Simulation summary

According to r2SCAN, Hf2NbFe [P-3m1] has a unit cell volume (76 atoms) of 1385 Å³. According to PBEsol, Y4CoNi2Ga [Pmm2] has a unit cell volume (Z = 1) of 161.0 Å³. At the rev-vdW-DF2 level, Sn3SiS4Se4 [P2/m] shows a unit cell volume of 285.0 Å³, a number of formula units Z of 1 and a volume per atom of 23.75 Å³. At the r2SCAN level, tantalum arsenide [I41md] shows a unit cell volume (8 atoms) of 138.6 Å³. According to PET-OMat-S+D3(BJ) (machine-learned potential), C8H6N2S6 [P21/c] has a unit cell volume (44 atoms) of 570.1 Å³. According to MACE-MPA-0 (machine-learned potential), YTiZr6 [P-6m2] has a unit cell volume (8 atoms) of 186.6 Å³. According to MACE-MPA-0 (machine-learned potential), Nb4Mo3Pt [Pmmm] has a unit cell volume of 135.1 Å³ and a number of formula units Z of 1. According to PBEsol, Ca3PdGa3Sn2 [P-62m] has a unit cell volume (9 atoms) of 199.5 Å³ and a volume per atom of 22.17 Å³. According to rev-vdW-DF2, K2PbBr4 [C2/m] (remark: doubtful: it relaxed to a cell whose proportions differ from the given one's by over 8%) has a unit cell volume (Z = 2) of 498.4 Å³. At the r2SCAN level, BaSrMg2Ag2 [Cmcm] shows a unit cell volume of 719.3 Å³, a number of formula units Z of 4 and a volume per atom of 29.97 Å³. According to MACE-MPA-0 (machine-learned potential), NbW2Al6 [C222] has a unit cell volume (18 atoms) of 283.0 Å³. At the SCAN+rVV10 level, bridgmanite (MgSiO3) [Pnma] shows a unit cell volume (20 atoms) of 161.0 Å³ and a volume per atom of 8.049 Å³. At the PET-MAD-S 1.6 (machine-learned potential) level, LuAgAs4O12 [P-1] shows a unit cell volume of 250.2 Å³ and a number of formula units Z of 1. According to GAM, MgCd3SeTe3 [R3m] has a unit cell volume (hexagonal axes, 24 atoms) of 858.3 Å³ and a volume per atom of 35.76 Å³. According to SevenNet-l3i5 (machine-learned potential), Li2IrIn [F-43m] has a unit cell volume of 252.2 Å³ and a number of formula units Z of 4. At the r2SCAN+rVV10 level, SrCaIrSi [R3m] shows a unit cell volume (hexagonal axes) of 350.0 Å³, a number of formula units Z of 3 and a volume per atom of 29.17 Å³. At the PBEsol level, Ti2Ru2CN [I-4m2] shows a unit cell volume of 137.1 Å³ and a number of atoms in the cell of 12. At the r2SCAN+rVV10 level, Er4PdTe3 [Cmmm] shows a unit cell volume of 434.2 Å³, a number of formula units Z of 2 and a volume per atom of 27.14 Å³. According to PBE+D3(BJ), ScSbSe2Te [R3m] has a unit cell volume (hexagonal axes, 15 atoms) of 393.4 Å³. At the r2SCAN level, Rb2SeCl4IBr [I4mm] shows a unit cell volume of 575.7 Å³ and a number of formula units Z of 2. According to r2SCAN+rVV10, TiSnPo [P4/nmm] has a unit cell volume (6 atoms) of 140.6 Å³. At the r2SCAN+rVV10 level, PbBiHfO4Cl [P21/c] shows a unit cell volume (Z = 4) of 521.6 Å³. According to PBEsol, HfIn3N4 [Pm-3m] has a unit cell volume (8 atoms) of 100.8 Å³ and a volume per atom of 12.60 Å³. At the r2SCAN level, YScInN3 [P2/m] shows a unit cell volume of 155.0 Å³ and a number of atoms in the cell of 12.